We ran PBEsol+DMFT on RhIn3 (space group P42/mnm) and found that its electronic specific-heat coefficient γ is 1.900 mJ/(mol K²).

We ran PBEsol+DMFT on a hexagonal B₂V(10-11) slab (3.9 Å film) and found that its electronic specific-heat coefficient γ is 3.516 mJ/(mol K²).

When AuIn₃Ti₄ (space group #123) is calculated with PBEsol+DMFT, the electronic specific-heat coefficient γ is 24.856 mJ/(mol K²).

We ran PBEsol+DMFT on Ga₂Ru₂Sc (space group #127) and found that its electronic specific-heat coefficient γ is 4.845 mJ/(mol K²).

We ran PBEsol+DMFT on a CrRh₅(010) slab (space group #65) (5.6 Å film) and found that its electronic specific-heat coefficient γ is 33.858 mJ/(mol K²).

We ran PBEsol+DMFT on Pd₃Sc₂Sm (space group #123) and found that its electronic specific-heat coefficient γ is 11.142 mJ/(mol K²).

When FeNTi₃ (space group #63) is calculated with PBEsol+DMFT, the electronic specific-heat coefficient γ is 10.330 mJ/(mol K²).

When B19 PtTi (+3.38% shear strain between [100] and [010]) is calculated with PBEsol+DMFT, the electronic specific-heat coefficient γ is 5.750 mJ/(mol K²).

We ran PBEsol+DMFT on BaIr₂Ni (space group #160) and found that its electronic specific-heat coefficient γ is 1.908 mJ/(mol K²).

When MgO₄Ti₂ (space group #227) (+3% biaxial strain in the (110) plane, other dimensions held) is calculated with PBEsol+DMFT, the electronic specific-heat coefficient γ is 27.370 mJ/(mol K²).

We ran PBEsol+DMFT on rock-salt VC (space group Fm-3m) (+3.38% shear strain between [110] and [001]) and found that its electronic specific-heat coefficient γ is 3.012 mJ/(mol K²). As measured, unstrained VC (Fm-3m) has a Sommerfeld coefficient of 3.14 mJ/(mol K²) (nearly stoichiometric composition).

When Al₃CoMg₂ (space group #194) is calculated with PBEsol+DMFT, the electronic specific-heat coefficient γ is 7.554 mJ/(mol K²).

When Co2Ni3Ag (space group P4/mmm) (-0.75% biaxial strain in the (001) plane) is calculated with PBEsol+DMFT, the electronic specific-heat coefficient γ is 151.14 mJ/(mol K²).

We ran PBEsol+DMFT on AsCr₃N (space group #140) and found that its electronic specific-heat coefficient γ is 30.195 mJ/(mol K²).

When BaCu3O4 (space group Cmmm) (+1.5% uniaxial strain along [001]) is calculated with PBEsol+DMFT, the electronic specific-heat coefficient γ is 24.104 mJ/(mol K²).

When S₃Se₃VW₂ (space group #8) (+3% biaxial strain in the (100) plane) is calculated with PBEsol+DMFT, the electronic specific-heat coefficient γ is 12.168 mJ/(mol K²).